Calculated properties

* BaPd2Zn3 (Cmcm): r²SCAN electric field gradient Vzz at Ba -9.73 ×10²¹ V/m², EFG asymmetry (Ba) 0.36, magnitude of CQ(Ba) 55.5 MHz, highest pure quadrupole resonance frequency of barium 28.4 MHz, electric field gradient Vzz at Pd -8.64 ×10²¹ V/m², EFG asymmetry (Pd) 0.21
* Sr4ZnIn2 (R-3m): r²SCAN electric field gradient Vzz at Zn 0.57 ×10²¹ V/m², EFG asymmetry (Zn) 0.00, magnitude of CQ(Zn) 1.69 MHz, highest pure quadrupole resonance frequency of zinc 0.507 MHz, electric field gradient Vzz at In 0.33 ×10²¹ V/m², EFG asymmetry (In) 0.00
* Al2S3 (R-3c): r²SCAN electric field gradient Vzz at Al 0.25 ×10²¹ V/m², EFG asymmetry (Al) 0.00, magnitude of CQ(Al) 0.878 MHz, highest pure quadrupole resonance frequency of aluminum 0.263 MHz, electric field gradient Vzz at S -4.32 ×10²¹ V/m², EFG asymmetry (S) 0.50
* LaGaF6 (R-3m): r²SCAN electric field gradient Vzz at La 7.60 ×10²¹ V/m², EFG asymmetry (La) 0.00, magnitude of CQ(La) 37.8 MHz, highest pure quadrupole resonance frequency of lanthanum 8.11 MHz, electric field gradient Vzz at Ga -2.15 ×10²¹ V/m², EFG asymmetry (Ga) 0.00
* KBaOsO4 (I4mm): r²SCAN electric field gradient Vzz at K 0.87 ×10²¹ V/m², EFG asymmetry (K) 0.00, magnitude of CQ(K) 1.27 MHz, highest pure quadrupole resonance frequency of potassium 0.636 MHz, electric field gradient Vzz at Ba -0.73 ×10²¹ V/m², EFG asymmetry (Ba) 0.03
* (ClO2)SbF6 (P2/c): r2SCAN+rVV10 electric field gradient Vzz at Sb -2.83 ×10²¹ V/m², EFG asymmetry (Sb) 0.01, magnitude of CQ(Sb) 37.2 MHz, highest pure quadrupole resonance frequency of antimony 11.2 MHz, electric field gradient Vzz at Cl -19.3 ×10²¹ V/m², EFG asymmetry (Cl) 0.21
* Na5PaTe5 (C2/m): r2SCAN+rVV10 electric field gradient Vzz at Pa 17.8 ×10²¹ V/m², EFG asymmetry (Pa) 0.18
* Cu3P2Se8 (P-3m1): r2SCAN+rVV10 electric field gradient Vzz at Cu -5.37 ×10²¹ V/m², EFG asymmetry (Cu) 0.34, magnitude of CQ(Cu) 28.6 MHz, highest pure quadrupole resonance frequency of copper 14.6 MHz, electric field gradient Vzz at P -1.68 ×10²¹ V/m², EFG asymmetry (P) 0.04
* C2H7NS (Cc): r2SCAN+rVV10 electric field gradient Vzz at N 2.51 ×10²¹ V/m², EFG asymmetry (N) 0.06, magnitude of CQ(N) 1.24 MHz, highest pure quadrupole resonance frequency of nitrogen 0.948 MHz, electric field gradient Vzz at S 22.1 ×10²¹ V/m², EFG asymmetry (S) 0.01
* Cs4PbU3O12 (Im-3m): r²SCAN electric field gradient Vzz at Cs 7.27 ×10²¹ V/m², EFG asymmetry (Cs) 0.00, magnitude of CQ(Cs) 0.603 MHz, highest pure quadrupole resonance frequency of cesium 0.129 MHz, electric field gradient Vzz at Pb 0.00 ×10²¹ V/m², electric field gradient Vzz at U 32.4 ×10²¹ V/m²
* Ni14AlGe (P4/mmm): r²SCAN electric field gradient Vzz at Al -0.17 ×10²¹ V/m², EFG asymmetry (Al) 0.00, magnitude of CQ(Al) 0.608 MHz, highest pure quadrupole resonance frequency of aluminum 0.182 MHz
* SrAu9Zn2 (I41/amd): r²SCAN electric field gradient Vzz at Sr -0.81 ×10²¹ V/m², EFG asymmetry (Sr) 0.00, magnitude of CQ(Sr) 5.98 MHz, highest pure quadrupole resonance frequency of strontium 0.997 MHz, electric field gradient Vzz at Zn 2.85 ×10²¹ V/m², EFG asymmetry (Zn) 0.39
* LaBi2Cu2O4S2 (I4/mmm): r2SCAN+rVV10 electric field gradient Vzz at O 7.59 ×10²¹ V/m², EFG asymmetry (O) 0.97, magnitude of CQ(O) 4.70 MHz, highest pure quadrupole resonance frequency of oxygen 1.25 MHz, electric field gradient Vzz at S -3.57 ×10²¹ V/m², EFG asymmetry (S) 0.00
* Y3Mg9Rh2 (Immm): r²SCAN electric field gradient Vzz at Rh 8.73 ×10²¹ V/m², EFG asymmetry (Rh) 0.83
* K2LiFeH6 (P-3m1): r²SCAN electric field gradient Vzz at K 2.26 ×10²¹ V/m², EFG asymmetry (K) 0.18, magnitude of CQ(K) 3.30 MHz, highest pure quadrupole resonance frequency of potassium 1.66 MHz, electric field gradient Vzz at Li -0.32 ×10²¹ V/m², EFG asymmetry (Li) 0.05
* Eu2AlSbO7 (Imma): r²SCAN electric field gradient Vzz at Al -1.40 ×10²¹ V/m², EFG asymmetry (Al) 0.54, magnitude of CQ(Al) 4.95 MHz, highest pure quadrupole resonance frequency of aluminum 1.41 MHz, electric field gradient Vzz at Sb 12.5 ×10²¹ V/m², EFG asymmetry (Sb) 0.21
* NiZr4S8 (C2/m): r²SCAN electric field gradient Vzz at Ni 1.99 ×10²¹ V/m², EFG asymmetry (Ni) 0.57, magnitude of CQ(Ni) 7.78 MHz, highest pure quadrupole resonance frequency of nickel 4.10 MHz
* Mg2Pd4AuSb (R-3m): r²SCAN electric field gradient Vzz at Mg 0.20 ×10²¹ V/m², EFG asymmetry (Mg) 0.00, magnitude of CQ(Mg) 0.985 MHz, highest pure quadrupole resonance frequency of magnesium 0.295 MHz, electric field gradient Vzz at Sb -3.53 ×10²¹ V/m², EFG asymmetry (Sb) 0.00
* FeCo2Zn (P4/mmm): r²SCAN electric field gradient Vzz at Fe -3.47 ×10²¹ V/m², EFG asymmetry (Fe) 0.00, electric field gradient Vzz at Co 4.36 ×10²¹ V/m², EFG asymmetry (Co) 0.56, magnitude of CQ(Co) 44.3 MHz, highest pure quadrupole resonance frequency of cobalt 9.18 MHz
* CsMg4AsP2 (P4/mmm): r2SCAN+rVV10 electric field gradient Vzz at Cs -0.50 ×10²¹ V/m², EFG asymmetry (Cs) 0.00, magnitude of CQ(Cs) 0.041 MHz, highest pure quadrupole resonance frequency of cesium 0.009 MHz, electric field gradient Vzz at Mg -2.36 ×10²¹ V/m², EFG asymmetry (Mg) 0.23
* Mn4GaAl5 (C2/m): r²SCAN electric field gradient Vzz at Ga 11.3 ×10²¹ V/m², EFG asymmetry (Ga) 0.02, magnitude of CQ(Ga) 46.8 MHz, highest pure quadrupole resonance frequency of gallium 23.4 MHz
* Cs2KAuF6 (Fm-3m): r²SCAN electric field gradient Vzz at Cs 0.00 ×10²¹ V/m², electric field gradient Vzz at K 0.016 ×10²¹ V/m², EFG asymmetry (K) 0.00, magnitude of CQ(K) 0.023 MHz, highest pure quadrupole resonance frequency of potassium 0.012 MHz, electric field gradient Vzz at Au 0.00 ×10²¹ V/m²
* Zr6AlSn (P-6m2): r²SCAN electric field gradient Vzz at Al -0.12 ×10²¹ V/m², EFG asymmetry (Al) 0.00, magnitude of CQ(Al) 0.433 MHz, highest pure quadrupole resonance frequency of aluminum 0.130 MHz, electric field gradient Vzz at Sn -0.29 ×10²¹ V/m², EFG asymmetry (Sn) 0.00
* CuCd2GaSe4 (I-42m): r2SCAN+rVV10 electric field gradient Vzz at Cu 2.22 ×10²¹ V/m², EFG asymmetry (Cu) 0.00, magnitude of CQ(Cu) 11.8 MHz, highest pure quadrupole resonance frequency of copper 5.91 MHz, electric field gradient Vzz at Cd -3.65 ×10²¹ V/m², EFG asymmetry (Cd) 0.00
* Sr2HfO4 (P4_2/ncm): r²SCAN electric field gradient Vzz at Sr 4.38 ×10²¹ V/m², EFG asymmetry (Sr) 0.99, magnitude of CQ(Sr) 32.3 MHz, highest pure quadrupole resonance frequency of strontium 4.93 MHz, electric field gradient Vzz at Hf 6.22 ×10²¹ V/m², EFG asymmetry (Hf) 0.26
* Ni2RuAl3 (P4/mmm): r²SCAN electric field gradient Vzz at Ni -1.21 ×10²¹ V/m², EFG asymmetry (Ni) 0.00, magnitude of CQ(Ni) 4.73 MHz, highest pure quadrupole resonance frequency of nickel 2.37 MHz, electric field gradient Vzz at Ru 4.96 ×10²¹ V/m², EFG asymmetry (Ru) 0.00
* ZnSnSi2O6 (C2/c): r²SCAN electric field gradient Vzz at Si -2.42 ×10²¹ V/m², EFG asymmetry (Si) 0.26
* Y3GaC (Imma): r²SCAN electric field gradient Vzz at Ga -0.29 ×10²¹ V/m², EFG asymmetry (Ga) 0.91, magnitude of CQ(Ga) 1.18 MHz, highest pure quadrupole resonance frequency of gallium 0.668 MHz, electric field gradient Vzz at C -0.15 ×10²¹ V/m², EFG asymmetry (C) 0.62
* SrCuAlTe3 (P2_1/m): r2SCAN+rVV10 electric field gradient Vzz at Sr 1.96 ×10²¹ V/m², EFG asymmetry (Sr) 0.37, magnitude of CQ(Sr) 14.4 MHz, highest pure quadrupole resonance frequency of strontium 2.38 MHz, electric field gradient Vzz at Cu -1.66 ×10²¹ V/m², EFG asymmetry (Cu) 0.59
* C5H7N3O2S (P21/c): r2SCAN+rVV10 electric field gradient Vzz at S -21.5 ×10²¹ V/m², EFG asymmetry (S) 0.91, magnitude of CQ(S) 36.1 MHz, highest pure quadrupole resonance frequency of sulfur 20.4 MHz
* TlMnSbCl6 (P312): r2SCAN+U+rVV10 electric field gradient Vzz at Tl -1.88 ×10²¹ V/m², EFG asymmetry (Tl) 0.00, electric field gradient Vzz at Mn -0.195 ×10²¹ V/m², EFG asymmetry (Mn) 0.00, magnitude of CQ(Mn) 1.56 MHz, highest pure quadrupole resonance frequency of manganese 0.467 MHz
* CsKGeTe3 (P-1): r2SCAN+rVV10 electric field gradient Vzz at Cs 5.60 ×10²¹ V/m², EFG asymmetry (Cs) 0.22, magnitude of CQ(Cs) 0.464 MHz, highest pure quadrupole resonance frequency of cesium 0.099 MHz, electric field gradient Vzz at K -0.44 ×10²¹ V/m², EFG asymmetry (K) 0.88